Simulation summary

| Crystal | Symmetry | Functional | Unit cell volume [Å³] | Number of formula units Z |
|---|---|---|---|---|
| Al4AsP3 | P-43m | PET-OMat-S (machine-learned potential) | 172.0 | 1 |